Computed values

Cl6CsIn3K2 in C2/m by r²SCAN+rVV10 shifted to the HSE06 gap -> static index of refraction (electronic only) 1.87, ε_inf 3.51, refractive index at 589 nm 1.94, zero-frequency electronic birefringence Δn(0) 0.020, birefringence value (Δn) at λ = 589 nm 0.023, νd 17